## NiFe [Pm-3m]
revTPSS results
unit cell volume: 22.23 Å³
number of atoms in the cell: 2
volume per atom: 11.11 Å³